Q: What does revTPSS give for Bi4Pd3Ce3 in I-43d?
A: The ΔEf is -0.8 eV per atom.

Task: estimate the r²SCAN+rVV10 result for a random solid solution of As2S0.312Se2.688 in P2_1/c.
Answer: ΔEf -0.1 eV per atom

Q: What does DFT (r2SCAN) give for Rb2BiWO4(PO4) in Ibca?
A: The ΔEf is -2.3 eV per atom.

Task: estimate the r²SCAN+rVV10 result for W2TeSeS2 in P3m1.
Answer: ΔEf -0.6 eV per atom

Q: What does PET-MAD-S 1.6 (machine-learned potential) give for W2MoAl in Ama2?
A: The ΔEf is -0.1 eV per atom.

Task: estimate the DFT (r2SCAN) result for Mn6Mg4RbO15 in Im-3m.
Answer: ΔEf -2.4 eV per atom

Task: estimate the r²SCAN+rVV10 result for AuYBaTe2Se in Cmcm.
Answer: ΔEf -1.5 eV per atom

Task: estimate the r²SCAN+D4 result for bromargyrite (silver bromide).
Answer: ΔEf -0.4 eV per atom
As measured, AgBr (Fm-3m) has a formation enthalpy of -99.5 kJ/mol (cubic, 293 K).

Q: What does DFT (r2SCAN) give for Ni2Pt3 in I4/mmm?
A: The ΔEf is -0.1 eV per atom.

Q: What does PET-OMAD-S (machine-learned potential) give for PbLiCa in I4/mmm?
A: The ΔEf is -0.4 eV per atom.

Task: estimate the r²SCAN+U+rVV10 result for RhFe2Cl8 in Cm.
Answer: ΔEf -0.9 eV per atom

Task: estimate the r²SCAN+rVV10 result for ErBO3 (erbium orthoborate) in P-1.
Answer: ΔEf -3.4 eV per atom